First-principles data

1. Nb$_{2}$Te$_{3}$ in Cmc2$_{1}$, no. 36, non-spin-polarized: r2SCAN+rVV10 formation enthalpy -0.5 eV per atom
2. Nb6Pt7 in R-3m: hybrid DFT (HSE06) formation enthalpy -0.5 eV per atom
3. IrIn2Sn2 in P4/nbm, 2 + 2 superlattice: PET-MAD-S 1.6 (machine-learned potential) formation enthalpy -0.2 eV per atom
4. MoPt$_{2}$Au in P4/mmm, no. 123: OFR2 formation enthalpy -0.2 eV per atom